Simulation summary

hexagonal Hf6BP2 (P-62m) / r2SCAN meta-GGA / DOS at EF with SOC 0.23 per eV per atom / atomization energy per atom with SOC 6.36 eV per atom
orthorhombic ZnPd2PtO6 (Cmmm) / r2SCAN meta-GGA / DOS at EF with SOC 0.07 per eV per atom
tetragonal Th4Fe13Sn5 (P4/mbm) / r2SCAN meta-GGA / DOS at EF with SOC 0.67 per eV per atom
rhombohedral Mg2Fe3Sb (R-3m) / r2SCAN meta-GGA / DOS at EF with SOC 0.71 per eV per atom
rhombohedral YbSnF6 (R-3) / r2SCAN meta-GGA / DOS at EF with SOC 0.58 per eV per atom
SrIr5Zn7 (Imm2) / r2SCAN meta-GGA / DOS at EF with SOC 0.57 per eV per atom
orthorhombic Hf4Zn3Ga (Pmmm) / r2SCAN meta-GGA / DOS at EF with SOC 0.51 per eV per atom
Rh3Sb (P63/mmc) / r2SCAN meta-GGA / DOS at EF with SOC 0.74 per eV per atom
rhombohedral Ga2AlSn (R-3m) / r2SCAN meta-GGA / DOS at EF with SOC 0.39 per eV per atom
MoNi2Au (P4/mmm) / r2SCAN meta-GGA / DOS at EF with SOC 0.62 per eV per atom
tetragonal Fe2PtCu (P4/mmm) / r2SCAN meta-GGA / DOS at EF with SOC 0.54 per eV per atom / atomization energy per atom with SOC 4.72 eV per atom
monoclinic Ca3Mg7Sn4 (C2/m) / r2SCAN meta-GGA / DOS at EF with SOC 0.31 per eV per atom
monoclinic HfZr2Rh4As4 (Pm) / r2SCAN meta-GGA / DOS at EF with SOC 0.64 per eV per atom
orthorhombic KAuAmSe3 (Cmcm) / r2SCAN+rVV10 / DOS at EF with SOC 0.37 per eV per atom
monoclinic Ti8TaBi2 (C2/m) / r2SCAN meta-GGA / DOS at EF with SOC 0.62 per eV per atom
Ba3LuIr2O9 (P63/mmc) / r2SCAN meta-GGA / DOS at EF with SOC 0.38 per eV per atom